Simulation summary

crystal	space group	method	mean interband ε2 from 800 to 2500 nm
Pd3CuAu12	P4/mmm	r²SCAN	14
La3SbTe2	Immm	r2SCAN+rVV10	1.2
CuAgAu	P21/m	r²SCAN	29
Y4RuSe2	Cmcm	r2SCAN+rVV10	22
BaZn2Sn2	P4/nmm	r²SCAN	16
LaAgSi	P63mc	r²SCAN	22
Mo2RhPt	Pmm2	r²SCAN	40
Y3GeSe2	P-3m1	r²SCAN	4.2
Ag6AuIn	P4/mmm	r²SCAN	33
La2PtSi3	Fmmm	r²SCAN	18
Sr2Sc2Bi2P	I4/mmm	r2SCAN+rVV10	7.4
Co3Ga2Ge2	Immm	r²SCAN	16